PET-OMat-S (machine-learned potential) run on monoclinic Co2NiAl in C2/m, #12 finished: unit cell volume = 91.11 Å³, number of formula units Z = 2
DFT (r2SCAN) run on monoclinic Sc2InBN4 in Pm, #6 finished: volume of the unit cell = 99.19 Å³, number of formula units Z = 1, volume per atom = 12.40 Å³
PET-MAD-S 1.6 (machine-learned potential) run on tetragonal RbTi2CP in P4mm, #99 finished: unit cell volume (Z = 1) = 115.7 Å³
DFT (r2SCAN) run on double perovskite Cs2AgInF6 in Fm-3m finished: conventional cell volume = 742.8 Å³, number of atoms in the cell = 40
DFT (PBE) run on 3C-barium ruthenate finished: unit cell volume (5 atoms) = 66.81 Å³
DFT (PBEsol) run on Sr6Ca5La3 in Pm finished: cell volume V = 608.5 Å³, number of atoms in the cell = 14, volume per atom = 43.47 Å³
DFT (LDA) run on hexagonal helium (He) in P63/mmc, #194 finished: unit-cell volume = 20.40 Å³, number of atoms in the cell = 2
GFN1-xTB (tight binding) run on trigonal SnSi7 in P3m1, #156 finished: cell volume V = 184.4 Å³, number of formula units Z = 1
r²SCAN+rVV10 run on monoclinic Na3Nd2TbSe6 in C2/m, #12 finished: unit-cell volume (Z = 2) = 631.9 Å³
DFT (LDA) run on tetragonal Ca4OF6 in P42/nmc, #137 finished: unit cell volume (Z = 2) = 304.8 Å³
r²SCAN+rVV10 run on trigonal Pb2Bi2Te5 in P-3m1, #164 finished: volume of the conventional unit cell (9 atoms) = 317.1 Å³
DFT (r2SCAN) run on rhombohedral Pb2CdSn2S5 in R-3m, #166 finished: conventional cell volume (hexagonal axes, 30 atoms) = 735.3 Å³
DFT (PBEsol) run on monoclinic In7AlN6Sb2 in Pm, #6 finished: unit cell volume = 303.2 Å³, number of formula units Z = 1
DFT (r2SCAN) run on cubic Eu3CdO in Pm-3m, #221 finished: unit cell volume (5 atoms) = 126.8 Å³
DFT (PBEsol) run on hexagonal sodium bismuthide in P63/mmc, #194 finished: cell volume V (Z = 2) = 232.4 Å³, volume per atom = 29.04 Å³
rev-vdW-DF2 run on WReSe4 in P-6m2 finished: conventional cell volume (Z = 1) = 122.5 Å³
TPSS run on monoclinic AuCu5Sn6 in C2/m, #12 finished: unit cell volume (24 atoms) = 466.5 Å³
DFT (LDA) run on VN in P63/mmc finished: cell volume V (4 atoms) = 32.96 Å³
CHGNet 0.3.0+D3(BJ) (machine-learned potential) run on tetragonal AlGaN2 in P4/mmm, #123 finished: unit-cell volume = 35.64 Å³, number of formula units Z = 1, volume per atom = 8.910 Å³
DFT (PBEsol) run on cubic Hf3TaN in Pm-3m, #221 finished: cell volume V = 85.50 Å³, number of formula units Z = 1
DFT (r2SCAN) run on tetragonal CaAgTeF in P4/nmm, #129 finished: unit cell volume (8 atoms) = 166.6 Å³, volume per atom = 20.82 Å³
BEEF-vdW run on cubic V7Ag in Im-3m, #229 finished: unit cell volume (Z = 2) = 223.3 Å³
AM05 run on tetragonal cesium tetrachloropalladate(II) (Cs2PdCl4) in P4/mmm, #123 finished: cell volume (Z = 1) = 250.0 Å³
r²SCAN+rVV10 run on monoclinic Ni5V2O8F4 in C2/m, #12 finished: volume of the unit cell (Z = 2) = 408.5 Å³
r²SCAN+rVV10 run on C6H6N2O3 in P-1 finished: volume of the conventional unit cell (Z = 2) = 317.2 Å³, volume per atom = 9.330 Å³
hybrid DFT (HSE06) run on trigonal In3PAs2 in P-3m1, #164 finished: conventional cell volume (6 atoms) = 132.2 Å³
DFT (r2SCAN) run on cubic La4Pd12Au in Im-3m, #229 finished: unit cell volume = 650.1 Å³, number of formula units Z = 2, volume per atom = 19.12 Å³
DFT (PBE) run on hexagonal La3Nd2Sb3 in P63/mcm, #193 finished: conventional cell volume (16 atoms) = 514.9 Å³, volume per atom = 32.18 Å³
rev-vdW-DF2 run on 2H-tungsten disulfide in P63/mmc, #194 finished: unit cell volume (6 atoms) = 107.9 Å³, volume per atom = 17.98 Å³
DFT (PBE) run on HfSiO4 in Pmma finished: cell volume V = 277.2 Å³, number of atoms in the cell = 12, volume per atom = 23.10 Å³
DFT (r2SCAN) run on monoclinic Ni2ZnSnPb3 in Cm, #8 finished: cell volume = 297.9 Å³, number of atoms in the cell = 14
HISS run on monoclinic TaW2Nb in C2/m, #12 finished: volume of the conventional unit cell (8 atoms) = 133.1 Å³